When cubic HfIn3N4 in No. 221 is calculated with rSCAN, the cell volume V (8 atoms) is 101.5 Å³.

We ran HSE06 on hexagonal AuO2Sc in No. 194 and found that its unit cell volume is 110.6 Å³, its number of atoms in the cell is 8 and its volume per atom is 13.83 Å³.

We ran r2SCAN+U+rVV10 on triclinic BiCoO6Y in No. 2 and found that its unit-cell volume (Z = 8) is 915.1 Å³ and its volume per atom is 12.71 Å³.

We ran PBEsol on monoclinic Al2PSbZr4 in No. 6 and found that its volume of the unit cell (8 atoms) is 152.9 Å³.